Calculated properties

Ga4Ir5Mo [P4/mmm] | DFT (r2SCAN) | nearest-neighbour Ir–Ga distance 2.60 Å | nearest-neighbour Mo–Ir distance 2.75 Å
TlPF6 [R-3] | DFT (r2SCAN) | nearest-neighbour P–F distance 1.62 Å | nearest-neighbour Tl–F distance 2.99 Å
Pt4TiY2Ge3 [P-4m2] | DFT (r2SCAN) | nearest-neighbour Pt–Ge distance 2.42 Å | nearest-neighbour Ti–Pt distance 2.56 Å | nearest-neighbour Y–Ge distance 3.08 Å
Ga2Pt2Pd7 [Imm2] | DFT (r2SCAN) | nearest-neighbour Pd–Ga distance 2.55 Å | nearest-neighbour Pt–Ga distance 2.65 Å | nearest-neighbour Pd–Pt distance 2.71 Å | minimum Pd–Pd interatomic distance 2.72 Å
ZnBa8N2 [C2/m] | r²SCAN+rVV10 | nearest-neighbour Ba–N distance 2.45 Å | nearest-neighbour Ba–Zn distance 3.34 Å
Pd5Cu7 [C2/m] | DFT (r2SCAN) | nearest-neighbour Pd–Cu distance 2.55 Å | minimum Cu–Cu interatomic distance 2.59 Å
C3H3Br2Cu2N3 [P6_3mc] | r²SCAN+rVV10 | nearest-neighbour C–H distance 1.08 Å | nearest-neighbour C–N distance 1.33 Å | nearest-neighbour Cu–N distance 1.96 Å | nearest-neighbour Cu–Br distance 2.39 Å
Zn4InSe5 [R3m] | r²SCAN+rVV10 | nearest-neighbour Zn–Se distance 2.45 Å | nearest-neighbour In–Se distance 2.72 Å
Cs6YTe4 [P63mc] | r²SCAN+rVV10 | nearest-neighbour Y–Te distance 2.93 Å | nearest-neighbour Cs–Te distance 3.83 Å
AcTlSeS [R3m] | r²SCAN+rVV10 | nearest-neighbour Ac–S distance 2.97 Å | nearest-neighbour Ac–Se distance 3.13 Å | nearest-neighbour Tl–Se distance 3.29 Å
Ag3OsF8 [P2] | r²SCAN+rVV10 | nearest-neighbour Os–F distance 1.88 Å | nearest-neighbour Ag–F distance 2.18 Å
C10H8Br2CuN2 [C2/c] | r²SCAN+rVV10 | nearest-neighbour H–C distance 1.08 Å | nearest-neighbour N–C distance 1.33 Å | nearest-neighbour N–Cu distance 2.02 Å | nearest-neighbour Cu–Br distance 2.42 Å
Zr4Cu3P8 [P-4m2] | DFT (r2SCAN) | nearest-neighbour Cu–P distance 2.30 Å | minimum P–P interatomic distance 2.53 Å | nearest-neighbour Zr–P distance 2.70 Å
Pu4PI5 [C2/m] | r²SCAN+U | nearest-neighbour Pu–P distance 2.86 Å | nearest-neighbour Pu–I distance 3.19 Å
C18H10F2N2O4 [P-1] | r²SCAN+rVV10 | nearest-neighbour H–O distance 1.04 Å | nearest-neighbour C–H distance 1.08 Å | nearest-neighbour C–O distance 1.23 Å | nearest-neighbour C–F distance 1.34 Å | nearest-neighbour C–N distance 1.34 Å
W4Ti [C2/m] | DFT (r2SCAN) | minimum W–W interatomic distance 2.72 Å | nearest-neighbour Ti–W distance 2.73 Å